* cubic CaS(100)/orthorhombic Bi2TeO5(100) interface: r²SCAN+rVV10 interfacial work of separation 0.642 J/m2, minimum distance across the interface d_min 2.43 angstrom, interface dipole potential 0.204 eV
* CsCl-type ThTe(110)/cubic AuZn(110) interface: r²SCAN+rVV10 interfacial work of separation 1.92 J/m2, minimum distance across the interface d_min 3.01 angstrom, contact potential across the interface -2.33 eV